With r2SCAN, we obtain for ZnAuCa in Pnma a volume of 21.1 Å³/atom.

Calculations on L10 GaTi in P4/mmm with PBEsol yield a DOS near EF (about ±0.2 eV) of 0.700 states/eV per atom, a mean carrier speed at the Fermi energy of 4.233 10⁵ m/s, a Voigt–Reuss–Hill shear modulus of 75.15 GPa, a Young's modulus (Voigt–Reuss–Hill average) of 188.6 GPa, an elastic constant C11 of 210.9 GPa and an elastic constant C12 of 73.11 GPa.

With r2SCAN, we obtain for Na4Br3F in Pm-3m a calculated band-gap energy of 5.14 eV.

Calculations on delta′-Ti2N with PBE yield a DOS near EF (about ±0.4 eV) of 0.464 states/eV per atom.